DFT-PBEsol gives Ga6AlAs7 in R3m a cell volume V (hexagonal axes) of 953.0 Å³ and a number of formula units Z of 3. r2SCAN+D3(BJ)-ATM predicts that YInSe3 in Pnma has a cell volume V (Z = 4) of 499.8 Å³. r2SCAN+rVV10 gives La4Co in I41/amd a cell volume V of 644.0 Å³ and a number of formula units Z of 4. DFT (r2SCAN) gives Y4Rh3Pd in P4/mmm a cell volume V of 162.3 Å³ and a number of atoms in the cell of 8. DFT (r2SCAN) gives CuMg4Zn12Be2AlTe20 in I-4 a cell volume V of 2308 Å³ and a number of formula units Z of 2. DFT (r2SCAN) predicts that Li5ScS4 in R3m has a cell volume V (hexagonal axes, 30 atoms) of 512.4 Å³ and a volume per atom of 17.08 Å³. rev-vdW-DF2 predicts that Ga4N2PAs in Pmm2 has a cell volume V of 162.1 Å³ and a number of formula units Z of 1. r2SCAN+rVV10 gives ordered CdSe0.25S0.75 in P-43m a cell volume V of 206.7 Å³, a number of atoms in the cell of 8 and a volume per atom of 25.84 Å³. DFT-PBEsol gives Hf2ZrMoO in P4/mmm a cell volume V (Z = 1) of 81.30 Å³. DFT-PBE gives Cr4Ni2B in Fd-3m a cell volume V (Z = 16) of 1211 Å³. hybrid DFT (HSE06) gives BaIr2As2 in I4/mmm a cell volume V (10 atoms) of 212.1 Å³. DFT-PBEsol gives LaYPd2 in Amm2 a cell volume V (8 atoms) of 184.3 Å³.